Calculated properties

According to r2SCAN+rVV10 with HSE06 band edges, a Se self-interstitial in orthorhombic InLiSe<sub>2</sub> (space group Pna2<sub>1</sub>, No. 33) (at the chemical potential limit most favorable to the defect) has a charge-state +2 formation energy (E<sub>F</sub> at the VB maximum) of 0.51 eV, a charge-state +1 formation energy (E<sub>F</sub> at the VB maximum) of 0.80 eV, a charge-state 0 formation energy (E<sub>F</sub> at the VB maximum) of 1.36 eV and a charge-state -2 formation energy (E<sub>F</sub> at the VB maximum) of 6.17 eV.
According to r2SCAN with HSE06 band edges, vanadium substituting for Sn in monoclinic Ca<sub>2</sub>O<sub>6</sub>PtSn (space group P2<sub>1</sub>/c, No. 14) (at the chemical potential limit most favorable to the defect) has a charge-state +1 formation energy (E<sub>F</sub> at the VB maximum) of -0.20 eV, a charge-state 0 formation energy (E<sub>F</sub> at the VB maximum) of 1.19 eV and a charge-state -1 formation energy (E<sub>F</sub> at the VB maximum) of 3.29 eV.
According to r2SCAN with HSE06 band edges, a missing Zn atom in monoclinic Cu<sub>2</sub>O<sub>14</sub>Sr<sub>9</sub>Zn<sub>4</sub> (space group C2/m, No. 12) (Wyckoff 4i, x = 0.39, y = 0, z = 0.8, growth conditions giving the defect its lowest formation energy) (remark: further charges may be stable) has a charge-state +2 formation energy (E<sub>F</sub> at the VB maximum) of 3.53 eV, a charge-state +1 formation energy (E<sub>F</sub> at the VB maximum) of 4.68 eV, a charge-state 0 formation energy (E<sub>F</sub> at the VB maximum) of 4.72 eV, a charge-state -1 formation energy (E<sub>F</sub> at the VB maximum) of 5.02 eV and a charge-state -2 formation energy (E<sub>F</sub> at the VB maximum) of 5.93 eV.
At the r2SCAN+rVV10 with HSE06 band edges level, a Ca self-interstitial in rhombohedral As<sub>6</sub>Ca<sub>8</sub>Sr (space group R-3, No. 148) (at the chemical potential limit most favorable to the defect) (remark: further charges may be stable) shows a charge-state +2 formation energy (E<sub>F</sub> at the VB maximum) of -1.30 eV, a charge-state +1 formation energy (E<sub>F</sub> at the VB maximum) of 0.51 eV and a charge-state 0 formation energy (E<sub>F</sub> at the VB maximum) of 2.50 eV.